Calculated properties

At the PBEsol level, rock-salt HfC shows a cell volume (Z = 4) of 97.65 Å³.